CaNbSn [I4/mmm] by PBEsol+DMFT → electronic specific heat coefficient 5.472 mJ/(mol K²)
HfCo4Ru [F-43m] by r²SCAN → energy above hull (E_hull) 102 meV atom⁻¹, E_coh per atom 5.45 eV per atom, density of states at the Fermi level 0.98 per eV per atom, γ_bare 13.80 mJ/(mol K²), ρ_calc 11.16 g/cc, spin-orbit-corrected formation energy per atom -0.189 eV per atom
orthorhombic Pd3 Se1 [Cmcm, no. 63] by r²SCAN → energy above hull (E_hull) 71 meV atom⁻¹, E_coh per atom 3.85 eV per atom, density of states at the Fermi level 0.47 per eV per atom, γ_bare 4.48 mJ/(mol K²), ρ_calc 10.34 g/cc
monoclinic Eu2 F8 Rb1 [C2/m, no. 12] by r²SCAN → S_vib at 50 K 32 J/(mol K), S_vib at 100 K 99 J/(mol K), S_vib at 200 K 226 J/(mol K), S_vib at 298 K 319 J/(mol K), S_vib at 600 K 499 J/(mol K), S_vib at 1000 K 638 J/(mol K)
CaMgPt2Ga [I-4m2] by r²SCAN → energy above hull (E_hull) 50 meV atom⁻¹, E_coh per atom 4.51 eV per atom, density of states at the Fermi level 0.36 per eV per atom, γ_bare 4.20 mJ/(mol K²), ρ_calc 8.97 g/cc, spin-orbit-corrected formation energy per atom -0.879 eV per atom
orthorhombic Bi1 Li3 [Immm, no. 71] by GGA-PBEsol → average linear CTE at 300 K 33.80 ppm/°C, mode-averaged Grüneisen parameter at T = 300 K 1.514, constant-pressure heat capacity (Cp) at 300 K 93.16 J/(mol K), entropy S at T = 298.15 K 120.80 J/(mol K)
tetragonal Al1 Cr4 Pd1 S8 [I4̄m2, no. 119] by r²SCAN → S_vib at 50 K 21 J/(mol K), S_vib at 100 K 83 J/(mol K), S_vib at 200 K 224 J/(mol K), S_vib at 298 K 337 J/(mol K), S_vib at 600 K 564 J/(mol K), S_vib at 1000 K 739 J/(mol K)
triclinic Cl7 Cu5 [P1̄, no. 2] by r²SCAN → energy above hull (E_hull) 31 meV atom⁻¹, E_coh per atom 3.05 eV per atom, density of states at the Fermi level 0.40 per eV per atom, γ_bare 11.3 mJ/(mol K²), ρ_calc 3.79 g/cc
hexagonal Ga1 Ti1 Zn1 [P6₃/mmc, no. 194] by PBEsol+DMFT → electronic specific heat coefficient 3.642 mJ/(mol K²)
rhombohedral Ca2 Pd3 Pt1 [R3̄m, no. 166] by r²SCAN → energy above hull (E_hull) 0.0 meV atom⁻¹, E_coh per atom 4.49 eV per atom, density of states at the Fermi level 0.58 per eV per atom, γ_bare 8.28 mJ/(mol K²), ρ_calc 8.78 g/cc, spin-orbit-corrected formation energy per atom -0.786 eV per atom
Ruddlesden–Popper Sr3Ti2O7 [I4/mmm] by r²SCAN → S_vib at 50 K 17 J/(mol K), S_vib at 100 K 70 J/(mol K), S_vib at 200 K 180 J/(mol K), S_vib at 298 K 269 J/(mol K), S_vib at 600 K 455 J/(mol K), S_vib at 1000 K 602 J/(mol K)
trigonal Au6 Ba2 Ge1 [P3̄m1, no. 164] by r²SCAN → energy above hull (E_hull) 107 meV atom⁻¹, E_coh per atom 3.67 eV per atom, density of states at the Fermi level 0.30 per eV per atom, γ_bare 6.30 mJ/(mol K²), ρ_calc 12.03 g/cc, spin-orbit-corrected formation energy per atom -0.486 eV per atom
tetragonal ordered Pd₄Se₀.₅S₀.₅ [P4̄, no. 81] by PBEsol+DMFT → electronic specific heat coefficient 6.310 mJ/(mol K²)
tetragonal K1 Na1 O5 Pr1 Ta1 [P4/nmm, no. 129] by r²SCAN → S_vib at 50 K 20.7 J/(mol K), S_vib at 100 K 65.7 J/(mol K), S_vib at 200 K 151.2 J/(mol K), S_vib at 298 K 218.7 J/(mol K), S_vib at 600 K 357.3 J/(mol K), S_vib at 1000 K 468.0 J/(mol K)
trigonal Mo1 S8 Ta4 [P3̄m1, no. 164] by r2SCAN+rVV10 → energy above hull (E_hull) 124 meV atom⁻¹, E_coh per atom 6.01 eV per atom, density of states at the Fermi level 0.45 per eV per atom, γ_bare 13.8 mJ/(mol K²), ρ_calc 7.65 g/cc, spin-orbit-corrected formation energy per atom -1.089 eV per atom
V5Si3N [P63/mcm] by r2SCAN, harmonic → high-to-low edge ratio of the lowest-lying vibrational band gap at the r2SCAN level (1 if no gap opens) 1.06, zero-point energy (ZPE) calculated with r2SCAN 59.1 meV atom⁻¹, vibrational contribution to the entropy at 298 K using the r²SCAN functional 169.2 J/(mol K)
RhCo6Pt [P4/mmm], -4.5% biaxial strain in the (100) plane by PBEsol+DMFT → electronic specific heat coefficient 95.12 mJ/(mol K²)
rhombohedral Sc [R3̄m, no. 166] by r²SCAN → energy above hull (E_hull) 21 meV atom⁻¹, E_coh per atom 4.01 eV per atom, density of states at the Fermi level 0.78 per eV per atom, γ_bare 1.84 mJ/(mol K²), ρ_calc 2.99 g/cc [measured: Sc (P63/mmc): cohesive energy = 3.9 eV per atom (0 K), Sommerfeld coefficient = 10.7 mJ/(mol K²) (low-temperature calorimetry), density = 3 g/cm³ (298 K)]
RbTiBr3 [P-1] by r2SCAN+U+rVV10 → Cv (T = 50 K) 67.5 J/(mol K), Cv (T = 100 K) 99.5 J/(mol K), Cv (T = 200 K) 116.5 J/(mol K), Cv (T = 298 K) 121.0 J/(mol K), Cv (T = 600 K) 123.5 J/(mol K), Cv (T = 1000 K) 124.5 J/(mol K)
rhombohedral Cu1 Pd2 Y4 [R3̄m, no. 166] by r²SCAN → energy above hull (E_hull) 80 meV atom⁻¹, E_coh per atom 4.61 eV per atom, density of states at the Fermi level 0.60 per eV per atom, γ_bare 9.80 mJ/(mol K²), ρ_calc 6.29 g/cc
monoclinic Hf1 Sc1 Se3 [C2/m, no. 12] by r²SCAN → energy above hull (E_hull) 46 meV atom⁻¹, E_coh per atom 5.27 eV per atom, density of states at the Fermi level 0.35 per eV per atom, γ_bare 4.15 mJ/(mol K²), ρ_calc 6.55 g/cc, spin-orbit-corrected formation energy per atom -1.668 eV per atom
non-crystalline 50ZnO–30GeO₂–20WO₃ (mol%) by r2SCAN+rVV10 (remark: a learned potential made the glass) → S_vib at T = 300 K 2.59 k_B per atom, E_ZPE 70.2 meV atom⁻¹
orthorhombic Ga1 Si1 Ti1 [Cmcm, no. 63], (001) biaxial strain, ε = -2.4% by PBEsol+DMFT → electronic specific heat coefficient 4.446 mJ/(mol K²)
orthorhombic Mn1 Na5 O4 [Pmn2₁, no. 31] by r2SCAN+U → Cv (T = 50 K) 34 J/(mol K), Cv (T = 100 K) 102 J/(mol K), Cv (T = 200 K) 180 J/(mol K), Cv (T = 298 K) 212 J/(mol K), Cv (T = 600 K) 239 J/(mol K), Cv (T = 1000 K) 245 J/(mol K)